DFT results

formula; symmetry; method; remark; total magnetic moment [μB per formula unit]
Ta2MnPd9; No. 123; r2SCAN; other calculations of this phase find no net moment; 5.04
Co2CuAl; I4/mmm; HSE06; doubtful: the cell isn't fully relaxed; 3.90
C4H16Cl4FeN2; No. 14; r²SCAN+rVV10; another spin order may be lower; 4.00
RuRhGe3; No. 116; r2SCAN; -; 0.00
KTeO3; No. 146; r²SCAN+rVV10; -; 0.00
ZrMo2O6; No. 162; r2SCAN; the magnetic order is undecided; 0.00
V2IrC; No. 194; r2SCAN; -; 0.00
Cu7NiCr8O32; P-1; r²SCAN+U; the magnetic order is undecided; 3.00
VIr; No. 63; r2SCAN; -; 0.00
CoMoSi4; No. 65; r2SCAN; another spin order may be lower; 1.97
CaMg3(CO3)4; No. 148; r2SCAN; -; 0.00
RbPrO2; R-3m; PBEsol; other calculations of this phase find no net moment; 2.0
MnCoAlIn; No. 74; PBEsol; another spin order may be lower; 2.50
NiB3; No. 200; r2SCAN; -; 0.00
CuCo2(PO4)2; No. 2; r²SCAN+U; -; 0.00
HfTi2RuO8; No. 6; HSE06; another spin order may be lower; 2.00
Bi4S3Br6; No. 157; r²SCAN+D4; -; 0.00
BaSi2O5; C2/c; r2SCAN; -; 0.00
Ba6MgF14; No. 148; r2SCAN; -; 0.00
Cd2UO5; No. 15; r2SCAN; -; 0.00
CuBe2GaSe4; No. 121; r2SCAN; -; 0.00
orthorhombic MnCoSi; Pnma; r2SCAN; -; 3.97
NbW2Os; No. 131; r2SCAN; -; 0.00
CoRu3Ge2Si2; No. 6; WC; another spin order may be lower; 0.58
ScBi2FeO6; No. 146; optB88-vdW; not the ground state; 5.0
Fe3C; Pnma; r2SCAN; -; 6.13
Y3Ni2Ge3Si; P-62m; r2SCAN; -; 0.00
TiNbO4; No. 119; WC; -; 0.54
NpPd2Si2; No. 139; PBEsol+SOC; -; 0.00
SnTeO4; No. 14; r²SCAN+rVV10; -; 0.00
CsKI2; No. 123; r2SCAN; -; 0.00
BaRuF6; R-3m; revTPSS; other calculations of this phase find no net moment; 2.0